At the DFT-r2SCAN level, Au6TiZr (C2/m, monoclinic) shows a volume of 17.7 Å³ per atom.

According to DFT-r2SCAN, Sr10Si10O (Immm, orthorhombic) has a mean interband ε2 from 800 to 2500 nm of 9.0.

According to DFT-r2SCAN, PdNi3Ca2P4 (P-4m2, tetragonal) has a colour CIELAB (L*) of 78, a colour CIELAB (a*) of 0.00, a colour CIELAB (b*) of 18 and a colour CIELAB (C*) of 18.

According to DFT-PBEsol, Rb2Cd2SbBi (P4mm) has a bulk modulus of 21 GPa.

According to DFT-r2SCAN, molybdenum ditelluride (MoTe2) (P-6m2, hexagonal) (remark: signs depend on the cell's orientation) has a second-harmonic coefficient (d22) of -8.44 pm/V.

At the DFT-r2SCAN level, AlFeNb (Amm2, orthorhombic) shows a plasma frequency of 2.03 eV, a rms Fermi velocity of 2.03 ×10⁵ m/s, a resistivity times mean free path of 26.3 ×10⁻¹⁶ Ω m², a lowest plasma frequency of 1.93 eV, a highest plasma frequency of 2.17 eV and a resistivity times mean free path along best axis of 23.6 ×10⁻¹⁶ Ω m².

According to r2SCAN+rVV10 shifted to the HSE06 gap, Tm2GeI2 (R-3m, rhombohedral) has a refractive index at long wavelengths of 3.27, an electronic permittivity of 10.7, a refractive index at 589 nm of 2.81, a birefringence at long wavelengths of 0.742, a birefringence at 589 nm of 0.463 and an onset of direct absorption at 1 per μm of 1.05 eV.

At the DFT-HSE06 level, C on O's site next to interstitial Cu in α-quartz SiO2 (P3221) (remark: C_O–Cu_i(+3) may not be converged; the host may rearrange around C_O–Cu_i(+3)) shows a net spin moment (charge +3) of 0 μB.

According to r2SCAN+rVV10 shifted to the HSE06 gap, TiHSeBr (R3m, rhombohedral) has a refractive index at 589 nm (across c) of 4.15 and a refractive index at 589 nm (along c) of 3.21.

According to DFT-r2SCAN, Ag4AlF7 (C2/m) has a mean Bader charge (Ag) of 0.77 e, a mean Bader charge (Al) of 2.64 e and a mean Bader charge (F) of -0.82 e.

At the DFT-r2SCAN level, InKF3 (C2/m, monoclinic) shows a computed least direct gap of 3.69 eV.

At the DFT-r2SCAN level, Zn6Au6Mg (P6/mmm, hexagonal) shows a plasma frequency of 6.03 eV, a rms Fermi velocity of 9.17 ×10⁵ m/s, a resistivity times mean free path of 13.5 ×10⁻¹⁶ Ω m², a lowest plasma frequency of 5.72 eV, a highest plasma frequency of 6.62 eV and a resistivity times mean free path along best axis of 12.5 ×10⁻¹⁶ Ω m².

At the DFT (LDA) level, the neutral O interstitial (O_i) in Sn3Ag2GeTe6 (P-1, triclinic) (36-atom supercell) shows a density of states within about 0.4 eV of the Fermi level of 0.357 states/eV per atom.

According to DFT-r2SCAN, CuBaP (P6_3/mmc, hexagonal) has a resistivity times mean free path along worst axis of 179 ×10⁻¹⁶ Ω m².

According to r2SCAN+rVV10, CrInSe3 (Pnma, orthorhombic) (at 600 kelvin) has a lattice thermal conductivity (a) of 1.5 W/(m K), a lattice thermal conductivity (b) of 5.5 W/(m K) and a lattice thermal conductivity (c) of 1.4 W/(m K).

According to r2SCAN+rVV10, rock-salt LiF(100) on top of cubic SrZrO3(100) has a work of separation of 1.22 J/m², a shortest distance across of 2.22 Å and an interface dipole of 0.295 eV.